DFT results

Mg4Sb2O9 (P-3c1) by r²SCAN for the defects, against the other code's G0W0 band edges → Fermi-level limit for hole doping measured upward from the one-shot GW valence band top 2.45 eV, n-type Fermi-level limit below the G₀W₀ conduction band edge 0.43 eV
pyrochlore Y₂Ge₂O₇ (Fd3̄m, No. 227) by r²SCAN for the defects, against the other code's G0W0 band edges → Fermi-level limit for hole doping measured upward from the one-shot GW valence band top 1.83 eV, n-type Fermi-level limit below the G₀W₀ conduction band edge 0.86 eV